Computed values

When TaV2N3 (space group P4/mmm) is calculated with r2SCAN, the lowest optical-branch frequency at the BZ center (negative for an imaginary mode) is -147.6 cm^-1.
We ran r²SCAN+rVV10 on B1 S3 Sn1 (space group P2₁/c, monoclinic) and found that its electron affinity (EA) of a single layer is 3.56 eV, its layer height h from lowest to highest nucleus is 2.82 angstrom, its interlayer distance in the bulk crystal is 5.37 angstrom and its closest interlayer contact distance is 3.54 angstrom.